First-principles data

r2SCAN+rVV10 gives NbF (C2/m, monoclinic) a unit cell volume (120 atoms) of 2005 Å³. GGA-PBEsol predicts that TiSi5C6 (P3m1, trigonal) has a unit cell volume (Z = 1) of 129.6 Å³. revPBE gives alpha-SrSiO3 (C2/c) a unit cell volume of 948.0 Å³ and a number of atoms in the cell of 60. GGA-PBEsol predicts that pyrophanite (TiMnO3) (R-3) (remark: not the ground state) has a unit cell volume (hexagonal axes, 30 atoms) of 316.5 Å³. HSE predicts that NiAs-type IrSn (P63/mmc, hexagonal) has a unit cell volume (Z = 2) of 76.80 Å³ and a volume per atom of 19.20 Å³. PET-MAD-S 1.6 (machine-learned potential) gives ZrTa5Nb4 (P4/mmm, tetragonal) a unit cell volume of 186.7 Å³ and a number of formula units Z of 1. vdW-DF3-opt1 predicts that Pb4ZnS3Se2 (I4mm) has a unit cell volume of 507.4 Å³, a number of formula units Z of 2 and a volume per atom of 25.37 Å³. GGA-PBEsol predicts that Zn3S2Se (Cm) has a unit cell volume (Z = 4) of 486.5 Å³ and a volume per atom of 20.27 Å³. r²SCAN predicts that Fe13Ga3 (Amm2, orthorhombic) has a unit cell volume (Z = 2) of 387.5 Å³ and a volume per atom of 12.11 Å³. r2SCAN+D3 gives Be4B (P4/nmm, tetragonal) a unit cell volume of 76.80 Å³ and a number of atoms in the cell of 10. TPSS gives ordered PbSe0.5S0.5 (P4/mmm, tetragonal) a unit cell volume of 112.3 Å³ and a number of atoms in the cell of 4. DFT-LDA predicts that LiCu6Ge (P-6m2, hexagonal) has a unit cell volume (8 atoms) of 91.36 Å³. HSE gives rock-salt AlAs a unit cell volume of 145.0 Å³, a number of formula units Z of 4 and a volume per atom of 18.13 Å³. B3LYP+SOC gives Ag2CdSiSe4 (I-42m, tetragonal) a unit cell volume of 437.1 Å³ and a number of atoms in the cell of 16. PET-OMAD-S (machine-learned potential) predicts that B2 ScAg (Pm-3m) has a unit cell volume of 38.62 Å³ and a number of formula units Z of 1. PBE+D3(BJ) gives ordered SnS1.5Se0.5 (Cm, monoclinic) a unit cell volume of 560.8 Å³ and a number of atoms in the cell of 24. r²SCAN gives MgCdZn2S4 (Amm2, orthorhombic) a unit cell volume of 347.4 Å³ and a number of formula units Z of 2. DFT-LDA gives theta-CuGa2 (P4/mmm, tetragonal) a unit cell volume (Z = 1) of 43.93 Å³. r2SCAN+rVV10 gives Mg3SiO4F2 norbergite a unit cell volume of 416.8 Å³ and a number of formula units Z of 4. MACE-MPA-0 (machine-learned potential) predicts that Pt3Li (R-3m, rhombohedral) has a unit cell volume (hexagonal axes) of 172.7 Å³ and a number of formula units Z of 3. r2SCAN+D4 gives Ge(PO4)(OH) (Cc, monoclinic) a unit cell volume of 313.0 Å³ and a number of formula units Z of 4. GGA-PBEsol predicts that InAlS2 (C2/m, monoclinic) has a unit cell volume of 394.5 Å³ and a number of formula units Z of 4. GGA-PBE gives BaCaTi2O6 (P4mm, tetragonal) a unit cell volume (10 atoms) of 130.5 Å³. PET-OMat-S (machine-learned potential) gives ZnLa5S8 (I-4) a unit cell volume of 663.3 Å³, a number of atoms in the cell of 28 and a volume per atom of 23.69 Å³.